Within CAM-B3LYP, wurtz-stannite Ag$_2$CdGeS$_4$ is found to have an optical transition energy (median) of 9.790 eV. Within DD-PBE0, ordered Sn$_{0.5}$Ge$_{0.5}$Se$_2$ [I-4, tetragonal] (SL with (m, n) = (1, 1)) is found to have an optical transition energy (median) of 5.444 eV. Within r2SCAN, CaTiF$_6$ [R-3, rhombohedral] is found to have an optical transition energy (median) of 9.776 eV. Mg$_2$CuGaSe$_4$ [I-4, tetragonal] (at p = 6 GPa) was studied in r2SCAN, where its optical transition energy (median) equals 6.294 eV. Within AM05, LaIn$_2$BiSe$_4$ [P2/m, monoclinic] is found to have an optical transition energy (median) of 2.637 eV. CdHg$_2$Zn$_3$Se$_6$ [Pmm2, orthorhombic] was studied in r2SCAN, where its optical transition energy (median) equals 4.708 eV. Within PBEsol, Si [P42/mnm] is found to have an optical transition energy (median) of 3.697 eV and a total-energy difference E − E_P43212 of 3.98 meV per atom. Within PBEsol, LaLu$_2$TaO$_7$ [Cmcm, orthorhombic] (ε$_{biax}$ = +1.5% in the (001) plane) is found to have an optical transition energy (median) of 8.244 eV, a strain energy E$_s$ of 5.189 meV per atom and a mean in-plane normal stress in the tension-positive convention of 4.461 GPa. Zr2HfGeO8 [I-4] (1 + 1 superlattice) was studied in HSE06, where its optical transition energy (median) equals 10.48 eV. Within mBJ, Ca$_3$CdS$_4$ [Pmmm, orthorhombic] is found to have an optical transition energy (median) of 6.906 eV. Within SCAN, α-TeO$_2$ is found to have an optical transition energy (median) of 6.481 eV. RbCuC2 [P4/mmm] was studied in r2SCAN, where its optical transition energy (median) equals 4.413 eV. In3Al3P2As4 [P3m1] was studied in MS1, where its optical transition energy (median) equals 4.442 eV. Within r2SCAN, Cu$_2$ZnSiS$_4$ [Pmn2$_1$, orthorhombic] (+0.75% [001] uniaxial strain) is found to have an optical transition energy (median) of 6.151 eV, a strain energy E$_s$ of 0.436 meV per atom and a longitudinal stress in uniaxial tension (+) or compression (−) of 1.121 GPa. Li$_7$TaO$_6$ [R3, rhombohedral] (+2.25% [0001]/[11-20] shear strain) was studied in SCAN, where its optical transition energy (median) equals 9.647 eV. zinc-blende MgSe [F-43m, cubic] (ε$_{biax}$ = +3% in the (001) plane) was studied in mBJ, where its optical transition energy (median) equals 7.276 eV. HfSn$_2$SiO$_8$ [Pmmn, orthorhombic] was studied in PBEsol, where its optical transition energy (median) equals 8.970 eV. Au4SiGeO6 [P1] was studied in evGW0@PBEsol, where its optical transition energy (median) equals 7.606 eV.